DFT results

CaTi4O9 (P4/n), at 300 K | r2SCAN | upper cut-off frequency enclosing 50% of the integrated spectral thermal conductivity κ(ω) for 100 nm grains: 92 cm^-1 | upper cut-off frequency enclosing 90% of the integrated spectral thermal conductivity κ(ω) for 100 nm grains: 408 cm^-1
Pb2(SeO4)F2 (C2/c), hole carriers | r2SCAN+SOC | peak relaxation-time-normalized power factor at 300 K: 8.9 ×10¹⁰ W/(m K² s) | peak relaxation-time-normalized power factor at 600 K: 17 ×10¹⁰ W/(m K² s) | peak relaxation-time-normalized power factor at 900 K: 23 ×10¹⁰ W/(m K² s)
K3Mn2Cl7 (I4/mmm) | HSE06 | largest absolute integrated magnetization in any Mn atomic sphere: 4.43 Bohr magnetons
NbNiRhCu (I-4m2) | r2SCAN | Ni NQCC (absolute value): 2.34 MHz | highest NQR transition frequency for Ni: 1.17 MHz | EFG V_zz (Rh): 0.99 ×10²¹ V/m² | EFG asymmetry parameter η at the Rh site: 0.00 | EFG V_zz (Cu): -3.26 ×10²¹ V/m² | EFG asymmetry parameter η at the Cu site: 0.00